Within EAM (force field), Ag5Au7 (C2/m) is found to have a volume of the conventional unit cell of 402.3 Å³ and a number of formula units Z of 2. Zn4SeS3 (P-43m) was studied in PBEsol, where its volume of the conventional unit cell equals 159.6 Å³ and its number of formula units Z equals 1. Within r2SCAN, Cs3F2Br (P-3m1) is found to have a volume of the conventional unit cell of 197.5 Å³, a number of atoms in the cell of 6 and a volume per atom of 32.91 Å³. ordered Mg0.25Zn0.75O (P4/mmm) was studied in r2SCAN, where its volume of the conventional unit cell equals 76.96 Å³, its number of atoms in the cell equals 8 and its volume per atom equals 9.620 Å³. Within EAM (force field), FeNi8Pt2 (C2/m) is found to have a volume of the conventional unit cell (Z = 2) of 249.3 Å³. Within r2SCAN, B2NbNi (Pnma) is found to have a volume of the conventional unit cell (Z = 4) of 153.0 Å³. Within PET-OMat-S (machine-learned potential), uranium antimonide (USb) (Fm-3m) is found to have a volume of the conventional unit cell (8 atoms) of 240.4 Å³. Within r²SCAN+rVV10, Au(SeH)Se (C2/m) is found to have a volume of the conventional unit cell of 324.6 Å³ and a number of formula units Z of 4. ordered Mg0.25Zn0.75Se0.25Te0.5S0.25 (Pm) was studied in PET-OMat-S (machine-learned potential), where its volume of the conventional unit cell (8 atoms) equals 213.3 Å³. Within WC, rocksalt zirconium carbide is found to have a volume of the conventional unit cell of 102.6 Å³, a number of formula units Z of 4 and a volume per atom of 12.82 Å³. Within r²SCAN+rVV10, β-lead phosphate is found to have a volume of the conventional unit cell (hexagonal axes) of 519.5 Å³ and a number of formula units Z of 3. Within HSE06, magnesium sulfide (MgS) (P42/mnm) is found to have a volume of the conventional unit cell (Z = 4) of 189.1 Å³. NbReSe4 (Pm) was studied in vdW-DF, where its volume of the conventional unit cell equals 142.2 Å³ and its number of atoms in the cell equals 6. Within PET-MAD-S 1.6 (machine-learned potential), Hf2ScCu3Al6 (C2/m) is found to have a volume of the conventional unit cell of 378.3 Å³, a number of atoms in the cell of 24 and a volume per atom of 15.76 Å³. HfN2Ru (P4/mmm) was studied in PBE, where its volume of the conventional unit cell (Z = 1) equals 43.32 Å³ and its volume per atom equals 10.83 Å³. AuClRb2 (R-3m) was studied in GAM, where its volume of the conventional unit cell (hexagonal axes) equals 495.5 Å³, its number of formula units Z equals 3 and its volume per atom equals 41.29 Å³. aluminum hydride (AlH3) (Immm) was studied in rev-vdW-DF2, where its volume of the conventional unit cell (Z = 2) equals 72.52 Å³. Within B3LYP, CsCl-type CoTi is found to have a volume of the conventional unit cell (2 atoms) of 27.82 Å³. Within HSE06, NiPd5Si3 (I-4m2) is found to have a volume of the conventional unit cell (18 atoms) of 264.9 Å³ and a volume per atom of 14.72 Å³. Within LDA, monoclinic Dy2O3 (C2/m) is found to have a volume of the conventional unit cell (Z = 6) of 392.1 Å³. Within PET-OMat-S (machine-learned potential), AgAl6Co6Cu2 (Fmmm) is found to have a volume of the conventional unit cell of 759.1 Å³, a number of atoms in the cell of 60 and a volume per atom of 12.65 Å³. Within r²SCAN+rVV10, C16H24Cl4N2Pd (C2) is found to have a volume of the conventional unit cell of 994.5 Å³ and a number of atoms in the cell of 94. Within r2SCAN, AuCs3Ge4 (Pmmn) is found to have a volume of the conventional unit cell (16 atoms) of 588.0 Å³. NiTi3Zn2 (P4mm) was studied in r2SCAN, where its volume of the conventional unit cell (6 atoms) equals 87.90 Å³.